PBEsol predicts that trigonal MnRh$_{3}$Ga$_{2}$(11$\bar{2}$0) in P$\bar{3}$m1 (4.2 Å thin film) has a magnetic moment per atom of 0.67 μB/atom. HSE12 gives CaRuO3 in R-3c (remark: doubtful) a magnetic moment per atom of 0.40 μB/atom. r2SCAN+U predicts that monoclinic La$_{2}$NiO$_{5}$ in P2$_{1}$/m has a magnetic moment per atom of 0.00 μB/atom. r2SCAN+U gives K3PuNb2O9 in P-3m1 a magnetic moment per atom of 0.00 μB/atom. r²SCAN gives orthorhombic WCrP in Pnma a magnetic moment per atom of 0.00 μB/atom. r2SCAN+rVV10 predicts that RbGdSi(CN2)4 in I-4 (remark: the magnetic order is undecided) has a magnetic moment per atom of 0.47 μB/atom. PBEsol predicts that rhombohedral PtCo$_{3}$Ga$_{4}$ in R3 (ferromagnetically ordered) has a magnetic moment per atom of 0.13 μB/atom. vdW-DF-cx predicts that cubic Ru$_{3}$NbN$_{4}$ in Pm$\bar{3}$m (remark: doubtful) has a magnetic moment per atom of 0.00 μB/atom. r2SCAN+U gives tetragonal K$_{2}$BaPuF$_{8}$ in I$\bar{4}$m2 a magnetic moment per atom of 0.33 μB/atom. r²SCAN gives rhombohedral TlPb$_{6}$NiSbSi$_{6}$O$_{21}$ in R$\bar{3}$ (remark: the magnetic order is undecided) a magnetic moment per atom of 0.06 μB/atom. MS0 gives SmNi2P2 in #69 (remark: doubtful: the run may have ended in a false, metastable or unconverged electronic or spin state) a magnetic moment per atom of 0.22 μB/atom. PBEsol predicts that the (010) surface of Fe2Hf3Si4 in C2/m (5.8 Å film) has a magnetic moment per atom of 0.24 μB/atom.